crystal, space group, functional, E_hull [meV atom⁻¹], cohesive energy [eV/atom], electronic DOS g(EF) [per eV per atom], γ_band [mJ/(mol K²)], D_calc [g/cm^3], formation energy with SOC [eV/atom]
Ag2Pt7Y3, R-3m, r²SCAN, 103, 5.68, 0.58, 16.4, 13.67, -0.841